First-principles data

| compound | method | m_spin(Fe) [μB] | observed |
|---|---|---|---|
| rhombohedral BFO | BLYP | 3.47 | ordered moment = 3.8 μB (for Fe, approximate) |
| chalcopyrite copper iron sulfide | OFR2 | 3.04 | ordered moment = 3.9 μB (chalcopyrite, for Fe) |
| berthierite (FeSb₂S₄) | GGA-PBE | 0.00 | - |
| PbO-type iron(II) telluride | BEEF-vdW | 2.61 | ordered moment = 2 μB (for Fe, approximate, slightly off-stoichiometric) |